Calculated properties

crystal; symmetry; method; remark; result
Pt15Sc16SbO56; R-3m; DFT (r2SCAN); -; magnetic moment 0.00 μB per formula unit
CaCu5-type LaNi5; -; revPBE+D3; -; M_tot per f.u. 1.38 Bohr magnetons
triclinic SrBON; P-1; hybrid DFT (HSE06); -; total spin moment 0.00 μB/formula unit
H4MnAs3NS6; R3; r2SCAN0; other calculations of this phase find no net moment; net magnetic moment 5.00 μB per formula unit